Simulation summary

bcc Ti | DFT-PBE | unit cell volume (2 atoms) 34.48 Å³
trigonal In₅Ge₃ [#164] | DFT-PBEsol | unit cell volume (80 atoms) 2048 Å³
Bi11In20SbSe48 [F222] | HSEsol | unit cell volume (Z = 4) 8854 Å³ | volume per atom 27.67 Å³
monoclinic AgUBr₆ [#5] | r²SCAN+rVV10 | unit cell volume 502.7 Å³ | number of atoms in the cell 16 | volume per atom 31.42 Å³
trigonal ordered CdS₀.₅Se₀.₅ [#156] | DFT (LDA) | unit cell volume 102.8 Å³ | number of atoms in the cell 4 | volume per atom 25.70 Å³
monoclinic Hf₂Zr₂WC₅ [#12] | DFT (r2SCAN) | unit cell volume (Z = 2) 242.8 Å³ | volume per atom 12.14 Å³
Ag2CuNbSe4 [I-4] | vdW-DF-cx | unit cell volume (16 atoms) 389.6 Å³ | volume per atom 24.35 Å³
tetragonal GaBP₂ [#115] | DFT (r2SCAN) | unit cell volume (Z = 1) 62.58 Å³ | volume per atom 15.64 Å³
rhombohedral La₃O [#167] | DFT-PBEsol | unit cell volume (hexagonal axes, 24 atoms) 625.7 Å³
cubic RuNiPt₂ [#225] | DFT (r2SCAN) (remark: doubtful) | unit cell volume (Z = 4) 228.0 Å³
tetragonal KLaHf₂O₆ [#123] | DFT-PBEsol | unit cell volume (Z = 1) 135.8 Å³
monoclinic Pt₂FeGa [#4] | DFT (r2SCAN) | unit cell volume (8 atoms) 117.2 Å³